{"compound": "huntite-type erbium aluminium borate", "method": "r2SCAN", "field gradient Vzz (Al) [×10²¹ V/m²]": -0.35, "field gradient's asymmetry (Al)": 0.25, "quadrupole coupling size (Al) [MHz]": 1.26, "highest NQR line (Al) [MHz]": 0.373}
{"compound": "chalcopyrite CuInSe2", "space_group": "I-42d", "system": "+1.6% uniaxial strain along [110], other dimensions held", "method": "r2SCAN", "energy relative to the unstrained cell [meV/atom]": 1.893, "uniaxial stress, positive in tension [GPa]": 1.523}